## RbK2AuO2 (Pnnm)
r2SCAN results
electron band mass: 1.00 mₑ

## SnS₂ (Fd3̄m, No. 227)
r2SCAN results
calculated energy band gap: 1.54 eV
measured: SnS2 (hexagonal, P-3m1): band gap = 2.3 eV